Simulation summary

[r2SCAN+U] rhombohedral FeTi₃V₂(PO₄)₆ (R3, #146): K/G = 2.18, longitudinal acoustic velocity = 8.09 km/s, shear wave velocity = 4.32 km/s, average sound velocity = 4.82 km/s, ΘD = 623 K, minimum lattice contribution to the thermal conductivity = 1.8 W m-1 K-1
[r2SCAN+D3(BJ)] monoclinic hafnium triselenide (P2₁/m, #11), biaxial ε∥ = -2%, (001) plane: V/N = 22.7 Å^3/atom
[r2SCAN+rVV10] monoclinic Cs₂LiPaSe₄ (P2/m, #10): E above hull = 31 meV per atom, cohesion energy = 4.14 eV per atom, D_calc = 5.43 g cm⁻³, formation energy E_f calculated with spin–orbit coupling (SOC) = -1.544 eV per atom
[r2SCAN+U] monoclinic Cs₂NaVF₆ (C2/m, #12) (remark: without LO-TO splitting): ω_max(Γ) = 552 cm⁻¹
[r2SCAN] tetragonal Ba₅In (P4/mmm, #123): minimum optical phonon frequency ω_min at the Γ point (imaginary modes negative) = 19.88 cm⁻¹
[HSE06 + spin-orbit coupling] tetragonal ZnAlBS₄ (I-4, #82), electrons: maximum PF/τ at 300 K with a Seebeck coefficient of at least 100 μV/K in magnitude = 3.4 ×10¹⁰ W/(m K² s)
[r2SCAN] orthorhombic Ti₄GeSi₇ (I2₁2₁2₁, #24): rms vibrational amplitude of Ti in the a direction at 298 K = 0.060 Å, rms displacement of Ti along the b axis at 298 K = 0.054 Å, root-mean-square displacement of titanium along the c axis at 298 K = 0.054 Å, rms vibrational amplitude of Ge in the a direction at 298 K = 0.072 Å, rms displacement of Ge along the b axis at 298 K = 0.063 Å, root-mean-square displacement of germanium along the c axis at 298 K = 0.067 Å
[HSE06] La3Sb5O12 (I-43m): V/N = 17.5 Å^3/atom
[r2SCAN+rVV10] orthorhombic MgHfPt₂Sb₂ (Pmn2₁, #31): magnetic moment = 0.00 μ_B/atom
[r2SCAN] Al28SiC20 (C2/m): V/N = 11.8 Å^3/atom
[r2SCAN] perovskite potassium metatantalate: E(VB) − E(VB−1) = 0.00 eV
[r2SCAN+U] monoclinic CaV₂(PO₄)₃ (C2, #5): average Bader charge of Ca = 1.69 e, average Bader charge of V = 2.21 e, average Bader charge of P = 3.90 e, average Bader charge of O = -1.49 e
[r2SCAN shifted to the HSE06 gap] BaCu2S2 (Pnma): zero-frequency electronic refractive index = 2.69, optical permittivity ε_opt = 7.24, refractive index n (λ = 589 nm) = 3.02, optical birefringence (λ → ∞) = 0.175, Δn(589 nm) = 0.242, photon energy hν at the 1 per micron onset of direct absorption = 2.19 eV
[PBEsol] rock-salt aluminium nitride: D_calc = 4.11 g cm⁻³, energy relative to competing phases = 103 meV per atom; vs experiment: AlN (wurtzite, P63mc): density 3.26 g/cm³ (300 K)
[HSE06] triclinic SrZnFe(PO₄)₂ (P-1, #2): max. abs. magnetic moment per Fe atom (within atomic spheres) = 3.43 Bohr magnetons
[HSE06 + spin-orbit coupling] rhombohedral P₂TeSe₆ (R3, #146), electrons: S at carrier concentration 1e+18 cm⁻³ and T = 600 K = -688 μV/K, S at carrier concentration 1e+19 cm⁻³ and T = 600 K = -490 μV/K, S at carrier concentration 1e+20 cm⁻³ and T = 600 K = -294 μV/K, S at carrier concentration 1e+21 cm⁻³ and T = 600 K = -115 μV/K